DFT results

DFT (PBEsol) gives InGaAlSb3 (Cm) a unit cell volume (Z = 4) of 738.0 Å³ and a volume per atom of 30.75 Å³.

r2SCAN meta-GGA gives Al2Ge2La (P-3m1) a volume of the conventional unit cell (Z = 1) of 112.3 Å³.